First-principles data

| Compound | Symmetry | System | Theory | Remark | Result |
|---|---|---|---|---|---|
| CoIr | Pmmn | - | r²SCAN | - | mean Bader charge (Co) 0.38 e; mean Bader charge (Ir) -0.38 e |
| Ni5Ga2Sb | I4/mmm | neutral Sb-on-Ga antisite, 32-atom cell, from the pure elements | HSE | doubtful: it includes the strain energy of another functional's geometry | formation energy 1.41 eV |
| MgNiZn11 | C2/m | - | r²SCAN | - | bulk modulus 94 GPa |
| Li3CaCoN3 | R-3 | - | r²SCAN | - | nearest neighbours (Co–N) 1.79 Å; nearest neighbours (Li–N) 1.99 Å; nearest neighbours (Ca–N) 2.49 Å |
| Ni2CuAl | I4/mmm | - | r²SCAN | - | width of hyperbolic range 0.00 eV; mean interband ε2 from 800 to 2500 nm 25 |
| Ag2HgSiS4 | Pmn21 | -4.5% biaxial strain in the (001) plane | PBE0 | - | calculated smallest direct gap 2.361 eV; median energy of the optical transitions 7.373 eV |
| AlB2N2P | I-4m2 | at 10 GPa | GGA-PBEsol | without LO-TO splitting | highest zone-center phonon frequency 972 cm-1 |
| Cu2ZnGeSe2S2 | Pmn2_1 | Al(Ge) center, under the most favorable growth conditions for the defect | r2SCAN with HSE06 band edges | - | formation energy with Fermi level at valence band top (charge 0) 1.03 eV; formation energy with Fermi level at valence band top (charge -1) 1.09 eV |
| Na2Cu2ZrS4 | C2/m | Nb on Zr's site, in the growth that favours it most | r2SCAN with HSE06 band edges | - | formation energy with Fermi level in mid gap 0.65 eV |
| Cr5B2As | I4/mcm | - | r²SCAN | - | electrons per atom (filled shells, As 4p) 3.7; band centre from the Fermi level (filled shells, As 4p) -5.31 eV |
| K3NaCu4Se4 | P-3m1 | - | HSE | - | calculated band gap 1.34 eV |
| CaAl2O4 (calcium monoaluminate) | P2_1/m | La(Ca) center, under the most favorable growth conditions for the defect | r2SCAN with HSE06 band edges | further charges may be stable | formation energy with Fermi level in mid gap 0.04 eV |
| ScAu3 | Pmmn | - | r²SCAN | - | interband ε2 (0.5 eV) 71; interband ε2 (0.75 eV) 40; interband ε2 (1 eV) 26; interband ε2 (1.25 eV) 18; interband ε2 (1.5 eV) 19; interband ε2 (2 eV) 15 |
| Lu2TiO5 | Cmcm | valence-band holes | r2SCAN + spin-orbit coupling | - | Seebeck coefficient at 600 K (doping 1e+18 per cm³) 719 μV/K; Seebeck coefficient at 600 K (doping 1e+19 per cm³) 521 μV/K; Seebeck coefficient at 600 K (doping 1e+20 per cm³) 324 μV/K; Seebeck coefficient at 600 K (doping 1e+21 per cm³) 136 μV/K |
| LiGd3SiS7 | P6_3 | - | r²SCAN | - | hole mass (in the ab plane) 4.0 m_e; hole mass (along c) 0.77 m_e |
| Sr2YPd4Ga3 | P-4m2 | - | r²SCAN | - | mean Bader basin volume (Sr) 19.1 Å³; mean Bader basin volume (Y) 16.7 Å³; mean Bader basin volume (Pd) 25.4 Å³; mean Bader basin volume (Ga) 19.4 Å³ |
| BaSrAuAs | F-43m | - | PET-MAD-S 1.6 (machine-learned potential) | - | lowest optical phonon at the zone centre (negative if imaginary) 64.66 cm⁻¹; mean lattice thermal conductivity at 300 K 0.900 W/(m K); mean lattice thermal conductivity at 300 K with a single isotope of each element 0.900 W/(m K) |
| LaAu3Al3 | Pmmn | - | r²SCAN | - | nearest neighbours (Au–Al) 2.55 Å; nearest neighbours (La–Au) 3.20 Å |
| C7H5N3O | P2_1/c | - | HSE | - | calculated least direct gap 3.48 eV; calculated band gap with spin-orbit coupling 3.48 eV |
| ZnFeSnO4 | P4_122 | - | r2SCAN+U | - | bulk modulus 158 GPa |
| LaZnGa | P63/mmc | - | r²SCAN | - | formation energy -0.60 eV/atom |
| wolframite indium orthotantalate | - | - | TASK | - | calculated excess of the least direct gap over the band gap in TASK 0.20 eV |
| Sr6CoRu2O12 | C2/m | - | r2SCAN+U | without LO-TO splitting | highest zone-center phonon frequency 773 cm-1 |
| SiPF | P3m1 | - | r2SCAN+rVV10 | - | mean Bader charge (Si) 2.51 e; mean Bader charge (P) -1.62 e; mean Bader charge (F) -0.89 e |